First-principles data

| crystal | space group | functional | DFT-PBE0 energy gap E_g [eV] |
|---|---|---|---|
| GaAsO₃ | P6₃mc | PBE0 | 5.76 |